Computed values

## KLiZrS₃ [P2₁/m, #11]
r2SCAN shifted to the HSE06 gap results
calculated blueshift of the absorption onset from the bandgap: 0.19 eV
energy at which direct absorption first reaches 10 per micrometre: 2.85 eV
coefficient of direct absorption for 589 nm light: 0.00 per μm
ideal solar cell efficiency η (thickness L = 0.5 μm, direct absorption): 10.5 %

## TiCoRuAl [F-43m, #216]
r2SCAN results
ΔE_f: -0.74 eV atom⁻¹

## ZrPdPtAu [I-4m2, #119]
r2SCAN results
stiffness coefficient c11: 260 GPa
stiffness coefficient c12: 166 GPa
stiffness coefficient c13: 154 GPa
stiffness coefficient c33: 289 GPa
stiffness coefficient c44: 93.6 GPa
stiffness coefficient c66: 103 GPa

## CSe2 [Cmce], at 6 GPa
rVV10 results
calculated band-gap energy: 0.60 eV

## HfTiCu2Si4 [P4mm]
r2SCAN results
principal component of the electric field gradient at the hafnium site: 2.44 ×10²¹ V/m²
asymmetry parameter of the electric field gradient at Hf: 0.00
Hf quadrupolar coupling constant C_Q (absolute value): 199 MHz
highest NQR transition frequency for Hf: 42.6 MHz
principal component of the electric field gradient at the titanium site: -1.37 ×10²¹ V/m²
asymmetry parameter of the electric field gradient at Ti: 0.00

## TlYVCl₆ [P-31c, #163]
r2SCAN+U+rVV10 results
energy above the hull (EAH): 41 meV atom⁻¹
crystallographic density D_x: 3.51 g cm⁻³
formation energy E_f calculated with spin–orbit coupling (SOC): -1.926 eV atom⁻¹

## CuFeI₂Cl₂ [P1, #1]
r2SCAN+U+rVV10 results
effective mass of electrons at an angle of 10° to the crystallographic a axis: 7.5 m₀
effective mass of electrons at an angle of 17° to [111]: 37 m₀

## Bi2CuInO6 [P-1]
r2SCAN+rVV10 results
formation energy ΔE_cp relative to the most competing phases: 63 meV atom⁻¹

## Ag6Cd [R-3]
r2SCAN results
ΔE_f: 0.01 eV atom⁻¹

## amorphous Al2O3 on Ge
dielectric-dependent PBE0 results
remark: a learned potential made the glass; this method failed its lab check
calculated gate dielectric bandgap: 7.250 eV

## Mn₂P₂S₇ [C2, #5], at 600 K
r2SCAN results
phonon thermal conductivity in the a direction inside one 100 nm grain: 0.95 W/mK
intragranular κ_lat along the b axis (grain size 100 nm): 0.77 W/mK
intragranular κ_lat along the c axis (grain size 100 nm): 0.93 W/mK

## Mg₃SSe₂ [P3m1, #156]
HSE12 results
electron effective mass m*: 0.23 m₀

## Bi₂Te₂O₇ [C2/m, #12], -2% uniaxial strain along [100]
r2SCAN results
remark: without LO-TO splitting
highest optical phonon frequency at Γ: 719 1/cm

## Sc₃PtIn₃Ge₂ [P-62m, #189]
r2SCAN results
ratio of absorption cross-section to particle volume for a small sphere suspended in water at wavelengths of 400 to 700 nm: 10 μm²/μm³
ratio of absorption cross-section to particle volume for a small sphere suspended in water at wavelengths of 700 to 1350 nm: 4.0 μm²/μm³

## TlNi₂S₃ [R-3m, #166]
HSE06 results
calculated band-gap energy: 1.25 eV

## Ba4YSn3O12 [Im-3m]
r2SCAN results
rigidity modulus: 81.8 GPa
E: 206 GPa
negative ratio of transverse to axial strain: 0.26
crystallographic density D_x: 6.62 g cm⁻³
B: 144 GPa
universal anisotropy index A^U: 0.08